DFT results

r²SCAN run on Cu3Pt3Mn2 (Pmmm) finished: E above hull = 53 meV/atom, energy of cohesion = 4.80 eV atom⁻¹, electronic density of states at the Fermi level N(E_F) = 0.26 per eV per atom, γ_band = 4.80 mJ/(mol K²), mass per unit volume = 13.39 g/cm3, formation enthalpy with spin-orbit coupling = -0.390 eV atom⁻¹
PBEsol+DMFT run on CoRuHfP2 (I-4m2) finished: coefficient of the T-linear term in the electronic heat capacity = 5.860 mJ/(mol K²)
PBEsol+DMFT run on PdCuTe2Se2 (P2/m), 1 + 1 superlattice finished: coefficient of the T-linear term in the electronic heat capacity = 7.578 mJ/(mol K²)
r²SCAN run on ZnAuCu4 (P21/m) finished: E above hull = 9 meV/atom, energy of cohesion = 3.49 eV atom⁻¹, electronic density of states at the Fermi level N(E_F) = 0.27 per eV per atom, γ_band = 3.84 mJ/(mol K²), mass per unit volume = 11.15 g/cm3, formation enthalpy with spin-orbit coupling = -0.081 eV atom⁻¹